Simulation summary

Calculations on monoclinic Nb4Ti3Sr2O18 [P21/c, #14] with r2SCAN yield a magnetic moment of 0.0 μB per atom.
With r2SCAN, we obtain for ScCo2 [Fd-3m] a magnetic moment of 0.7 μB per atom.
With r2SCAN+U, we obtain for orthorhombic Mn2O3 [Pbca, #61] a magnetic moment of 1.6 μB per atom.
Calculations on tetragonal Ag4ZrY5 [P4/mmm, #123] with r2SCAN yield a magnetic moment of 0.0 μB per atom.
With r2SCAN, we obtain for hexagonal Fe3Ta2Ge [P63/mmc, #194] a magnetic moment of 0.0 μB per atom.
With r2SCAN+rVV10, we obtain for Ba3BiO5 [Cm] a magnetic moment of 0.0 μB per atom.
Calculations on Cu3SeF8 [C222] with MS1 yield a magnetic moment of 0.1 μB per atom.
Calculations on cubic Pb4Ag3F12 [Im-3, #204] with r2SCAN yield a magnetic moment of 0.1 μB per atom.
Calculations on tetragonal Fe2BaAs2 [I4/mmm, #139] with PBE yield a magnetic moment of 0.0 μB per atom.
With LDA, we obtain for 1T-VS2 a magnetic moment of 0.0 μB per atom.
With LDA, we obtain for trigonal Ir2Sr2Ba2O9 [P-3m1, #164] a magnetic moment of 0.2 μB per atom.
Calculations on hexagonal Al7Mn3Sc3Si5 [P63/mmc, #194] with r2SCAN yield a magnetic moment of 0.0 μB per atom.
With r2SCAN+U, we obtain for BiNiO3 [R3] a magnetic moment of 0.0 μB per atom.
With r2SCAN+U, we obtain for cubic Mo2ZnO4 [Fd-3m, #227] a magnetic moment of 0.0 μB per atom.
Calculations on monoclinic BiSmCaSrO6 [Pc, #7] with r2SCAN+rVV10 (remark: 4f moments left out) yield a magnetic moment of 0.0 μB per atom.
With r2SCAN, we obtain for orthorhombic Mn3Sc2Si5 [Ibam, #72] a magnetic moment of 0.1 μB per atom.
Calculations on tetragonal InCoRuV [P4mm, #99] with PBEsol yield a magnetic moment of 0.2 μB per atom.
With r2SCAN+U, we obtain for orthorhombic TiMnO4 [Cccm, #66] a magnetic moment of 0.0 μB per atom.
Calculations on Sr3TiFe2O9 [P4/mmm] (+1.6% uniaxial strain along [110]) with PBEsol yield a magnetic moment of 0.4 μB per atom.
With r2SCAN+U, we obtain for orthorhombic Mn2Si2O7 [Cmcm, #63] a magnetic moment of 0.0 μB per atom.
With r2SCAN, we obtain for MgB3N [Immm] a magnetic moment of 0.0 μB per atom.
Calculations on Ta4WC4 [P4/nmm] with r2SCAN yield a magnetic moment of 0.0 μB per atom.
Calculations on Ca2Cu3Mn3Tc8O24 [Pm-3] with r2SCAN+U (remark: the magnetic order is undecided) yield a magnetic moment of 0.1 μB per atom.
With r2SCAN, we obtain for Ba5Ru2O10 [P63/mmc] a magnetic moment of 0.0 μB per atom.